{"formula": "antiperovskite Ti3AlN", "xc": "PBEsol+U", "cell volume (Z = 1) [Å³]": 70.38}
{"formula": "NaCl-type lanthanum nitride", "xc": "DFT-r2SCAN", "cell volume [Å³]": 149.3, "number of atoms in the cell": 8}
{"formula": "TiBAsO6", "sg": "Fdd2", "xc": "DFT-HSE06", "cell volume [Å³]": 1063, "number of atoms in the cell": 72, "volume per atom [Å³]": 14.76}
{"formula": "KLi2As", "sg": "Pmmn", "xc": "r2SCAN+rVV10", "cell volume [Å³]": 183.0, "number of formula units Z": 2}
{"formula": "K3CaIrO6", "sg": "R-3c", "xc": "DFT-r2SCAN", "cell volume (hexagonal axes, 66 atoms) [Å³]": 1061}
{"formula": "Sc2Cu3In2", "sg": "R-3m", "xc": "r2SCAN+SOC", "cell volume (hexagonal axes, Z = 3) [Å³]": 383.9}
{"formula": "CaPbSn2O6", "sg": "Pmm2", "xc": "DFT-r2SCAN", "cell volume [Å³]": 135.0, "number of formula units Z": 1, "volume per atom [Å³]": 13.50}
{"formula": "Zn4SnS5", "sg": "I4/mmm", "xc": "DFT (LDA)", "cell volume (20 atoms) [Å³]": 338.1, "volume per atom [Å³]": 16.91}
{"formula": "La2SbBi", "sg": "R-3m", "xc": "DFT-PBEsol", "cell volume (hexagonal axes) [Å³]": 412.2, "number of formula units Z": 3}
{"formula": "TiSi3C4", "sg": "P3m1", "xc": "DFT-PBE", "cell volume [Å³]": 178.3, "number of formula units Z": 2}
{"formula": "scheelite-type barium molybdate", "xc": "DFT-r2SCAN", "cell volume [Å³]": 402.7, "number of formula units Z": 4}
{"formula": "Mn2Pd3Au6", "sg": "C2/m", "xc": "PET-OMat-S (machine-learned potential)", "cell volume (22 atoms) [Å³]": 364.9}
{"formula": "B11 TiAu", "sg": "P4/nmm", "xc": "DFT-r2SCAN", "cell volume (Z = 2) [Å³]": 67.31, "volume per atom [Å³]": 16.83}
{"formula": "In2GaBP4", "sg": "P1", "xc": "PET-OMat-S+D3(BJ) (machine-learned potential)", "cell volume (16 atoms) [Å³]": 320.7}
{"formula": "AgCuBr2", "sg": "P3m1", "xc": "PET-OMat-S (machine-learned potential)", "cell volume (Z = 1) [Å³]": 107.0}
{"formula": "BaCuAl6", "sg": "P4/mmm", "xc": "rSCAN", "cell volume (Z = 1) [Å³]": 163.0}